Simulation summary

LaNi2In3 (space group P6/mmm) by r2SCAN => L* value 76, a* (CIELAB colour) 2, b* 7, colour coordinate C* (CIELAB) 7
orthorhombic Nb11W (space group Immm) by r2SCAN => L* value 79, a* (CIELAB colour) 2, b* -1, colour coordinate C* (CIELAB) 2
tetragonal Ta4CrRu3 (space group P4/mmm) by r2SCAN => L* value 79, a* (CIELAB colour) 0.00, b* 0.00, colour coordinate C* (CIELAB) 0.00
Sr2Au3Sn6 (space group P-62m) by r2SCAN => L* value 81, a* (CIELAB colour) 5, b* 1, colour coordinate C* (CIELAB) 5
ScRuGe (space group Pnma) by r2SCAN => L* value 76, a* (CIELAB colour) -1, b* 3, colour coordinate C* (CIELAB) 3
monoclinic PtAgAu (space group C2/m) by r2SCAN => L* value 81, a* (CIELAB colour) 0.00, b* 4, colour coordinate C* (CIELAB) 4
Ca4La2Bi3O2 (space group I4/mmm) by r²SCAN+rVV10 => L* value 66, a* (CIELAB colour) -5, b* 1, colour coordinate C* (CIELAB) 5
EuGaAl3 (space group I4mm) by r2SCAN => L* value 80, a* (CIELAB colour) -1, b* -2, colour coordinate C* (CIELAB) 2
AgS4 (space group C2/m) by r²SCAN+rVV10 => L* value 55, a* (CIELAB colour) -6, b* 4, colour coordinate C* (CIELAB) 7
ErNi2B2C (space group I4/mmm) by r2SCAN => L* value 76, a* (CIELAB colour) 4, b* -1, colour coordinate C* (CIELAB) 4
monoclinic AgZnGaAl2 (space group P21/m) by r2SCAN => L* value 92, a* (CIELAB colour) 0.00, b* -1, colour coordinate C* (CIELAB) 1
orthorhombic Mg2Pt3Si5 (space group Cmc21) by r2SCAN => L* value 75, a* (CIELAB colour) 1, b* 1, colour coordinate C* (CIELAB) 2
cubic NpAl3 (space group Pm-3m) by r2SCAN => L* value 79, a* (CIELAB colour) -2, b* 0.00, colour coordinate C* (CIELAB) 2
Rh2CrGa (space group Fm-3m) by r2SCAN => L* value 80, a* (CIELAB colour) 1, b* 5, colour coordinate C* (CIELAB) 5
TaRh5In4 (space group P4/mmm) by r2SCAN => L* value 76, a* (CIELAB colour) -1, b* 4, colour coordinate C* (CIELAB) 4
hexagonal DyAuSn (space group P63mc) by r2SCAN => L* value 80, a* (CIELAB colour) -1, b* 0.00, colour coordinate C* (CIELAB) 1